First-principles data

At the HSE06, on the structure from r2SCANh, of the electrons alone, at long wavelengths level, BaGa2SiSe6 (P1) shows a n_HSE06 of 2.421 and a Δn (HSE06) of 0.079.